Simulation summary

Compound & Space group & System & Theory & Remark & Computed energy gap [eV] & measured \\
\hline
Ni$_{1.5}$Zn$_{1.5}$V$_2$O$_8$ & Cmce & configurationally random alloy & HSE06 hybrid DFT & - & 4.12 & - \\
AlTi$_6$Ge & P$\bar{6}$m2 & - & r2SCAN meta-GGA & - & 0.00 & - \\
In$_2$Ta & P6$_2$22 & - & HSE06 hybrid DFT & - & 0.00 & - \\
orthorhombic BaI2 & Pnma & - & rVV10 & - & 3.12 & - \\
Cs$_2$SO$_4$ & Pnma & - & HSE06 hybrid DFT & - & 6.85 & - \\
CdMgTe$_2$ & Amm2 & uniaxial strain ∥ [010]: +3% & SOGGA & - & 1.40 & - \\
Ni$_{0.625}$Cu$_{0.375}$O & Fm$\bar{3}$m & configurationally random alloy & HSE06 hybrid DFT & - & 2.49 & - \\
SnPbS$_2$ & C2/m & (010)-oriented surface, 12.3-Å-thick slab & HISS+SOC & doubtful: the cells may differ in a second way, such as a distortion that only some of them made, so their differences needn't come from the stated change & 1.34 & bulk SnPbS2 (Pnma): optical gap 1.05 eV \\
Ba2GdInTe5 & Cmc21 & - & r²SCAN0 & - & 2.34 & - \\
NaPO3 & P-1 & - & r²SCAN0 & - & 8.49 & - \\
LiSr4BiTe3 & Pbcm & - & HSE06 hybrid DFT & - & 1.81 & - \\
RbCsGeF$_4$Br$_2$ & I$\bar{4}$m2 & - & HSE12s & - & 5.61 & - \\
K2TlAgCl6 & P21/c & - & r²SCAN+rVV10 & - & 0.82 & - \\
RuNbSb half-Heusler & - & - & HSE06 hybrid DFT & - & 1.02 & - \\
W4Te7S & Pm & +1.5% biaxial strain in the (001) plane & optB88-vdW & - & 0.00 & - \\
Ni$_5$Li$_2$O$_{10}$ & C2/m & - & HSE06 hybrid DFT & - & 2.25 & - \\